crystal, symmetry, method, remark, result
Remeika phase La3Rh4Sn13, -, r²SCAN, -, colour CIELAB (L*) 82; colour CIELAB (a*) -3; colour CIELAB (b*) 4; colour CIELAB (C*) 5
GeSi2C3, Cmc21, HSE06+D3, -, computed band gap 3.2 eV
Cs2ZnGe3Se8, P212121, BLYP, it relaxed far from the starting structure, formation energy -0.7 eV per atom
ZrTi2Rh3, P4/mmm, r²SCAN, -, elastic constant (C11) 243 GPa; elastic constant (C12) 164 GPa; elastic constant (C13) 140 GPa; elastic constant (C33) 320 GPa; elastic constant (C44) 56.3 GPa; elastic constant (C66) 55.8 GPa